r²SCAN gives Hf6Fe5Ir (Cmmm) a ΔEf of -0.31 eV per atom. r²SCAN predicts that Hf₇B₄C₄ (Immm, No. 71) has a ΔEf of -0.99 eV per atom. r²SCAN+rVV10 gives La₂YP₂ (P4/mbm, No. 127) a ΔEf of -1.44 eV per atom. r²SCAN predicts that La3NiPt3 (Imm2) has a ΔEf of -1.03 eV per atom. GAM gives Pt₃AgZn₂ (P4/mmm, No. 123) a ΔEf of -0.39 eV per atom. TM gives CuGa2PSeS (C2221) a ΔEf of -0.43 eV per atom. r²SCANh predicts that Ba₂CaPoO₆ (Fm3̄m, No. 225) (no spin) has a ΔEf of -2.37 eV per atom. RPBE gives CsCu₂I₃ (Cmcm, No. 63) a ΔEf of -0.63 eV per atom. r²SCAN gives Ba3Sr2Ti5O15 (C2/m) a ΔEf of -3.42 eV per atom. r²SCAN predicts that Mn₅FeGe₃ (P6₃/mcm, No. 193) has a ΔEf of -0.10 eV per atom. mBEEF gives Hf4NiGaN2 (P-6m2) a ΔEf of -1.08 eV per atom. r²SCAN predicts that AlSi₂ON₃ (P2₁/m, No. 11) has a ΔEf of -1.73 eV per atom. GGA-PBEsol gives BaSrAgAs (F4̄3m, No. 216) a ΔEf of -0.71 eV per atom. GGA-PBEsol gives Zr₄BN (Imma, No. 74) a ΔEf of -0.88 eV per atom. r²SCAN+U gives NiS₃O₉ (Cc, No. 9) a ΔEf of -1.33 eV per atom. r²SCAN+rVV10, corrected for spin-orbit coupling gives orthorhombic lead chloride a ΔEf of -1.36 eV per atom. Experiment gives PbCl2 (Pnma) a formation enthalpy of -359.1 kJ/mol (C23, 298 K).